formula	space group	theory	remark	result
tetragonal La2O2ClI	P4mm	PBEsol+D3	doubtful: it relaxed to a cell whose proportions differ from the given one's by over 8%	cell volume V 129.1 Å³; number of formula units Z 1
Ti2PdAu6	C2/m	r2SCAN	-	cell volume V 301.7 Å³; number of atoms in the cell 18
tetragonal NbVMo	I4mm	RPBE	-	cell volume V 96.56 Å³; number of formula units Z 2
B2 W0.5Mo0.5	Pm-3m	PBEsol	-	cell volume V (2 atoms) 30.84 Å³
rhombohedral Cd2HgBe2Te5	R3m	SevenNet-0+D3(BJ) (machine-learned potential)	-	cell volume V (hexagonal axes, 30 atoms) 868.5 Å³
L12 ZrRh3	Pm-3m	r2SCAN	-	cell volume V 60.68 Å³; number of formula units Z 1
monoclinic Ba2CaAs2	P21/c	r2SCAN+rVV10	-	cell volume V 703.4 Å³; number of formula units Z 4
Ba4Hf3TiO12	Amm2	r2SCAN	-	cell volume V 565.4 Å³; number of formula units Z 2; volume per atom 14.13 Å³
orthorhombic Lu2Zn2Al4SiGe	Amm2	rev-vdW-DF2	doubtful: the cell isn't fully relaxed	cell volume V (20 atoms) 360.3 Å³
orthorhombic In2Ga2Se3Te	Fmm2	vdW-DF-C09	-	cell volume V (32 atoms) 841.4 Å³
triclinic K2LiAgTiS4	P1	MACE-MPA-0+D3(BJ) (machine-learned potential)	-	cell volume V 424.1 Å³; number of formula units Z 2
triclinic Y2Cl2I3Br	P1	LDA	-	cell volume V 286.8 Å³; number of formula units Z 1
tetragonal La2OsAgC	P4/mmm	r2SCAN	-	cell volume V (5 atoms) 112.4 Å³
hexagonal In2TaAlB8	P6/mmm	SevenNet-l3i5 (machine-learned potential)	-	cell volume V 143.6 Å³; number of atoms in the cell 12
Cd2GeSiP4	I-4	r2SCAN	-	cell volume V (16 atoms) 349.4 Å³
orthorhombic La4Ir3Zn	Pmm2	PET-OMat-S (machine-learned potential)	-	cell volume V (Z = 1) 200.1 Å³
orthorhombic MgHf4N5	Immm	PET-MAD-S 1.6 (machine-learned potential)	-	cell volume V (20 atoms) 227.5 Å³
NaH	Fm-3m	PBE	-	cell volume V 113.1 Å³; number of atoms in the cell 8
Pt3Al5Si	Imm2	r2SCAN	-	cell volume V (18 atoms) 303.1 Å³
BaMg2AuSi	I4mm	r2SCAN	-	cell volume V 244.7 Å³; number of formula units Z 2; volume per atom 24.47 Å³
monoclinic Al3B3N5As	Cm	LDA	-	cell volume V (24 atoms) 288.1 Å³
tetragonal La3ScSb2	P-4m2	r2SCAN	-	cell volume V (Z = 1) 189.6 Å³
RbInS2	C2/c	AM05	-	cell volume V (Z = 16) 1935 Å³
Ti2W	I4/mmm	r2SCAN	-	cell volume V (6 atoms) 99.38 Å³; volume per atom 16.56 Å³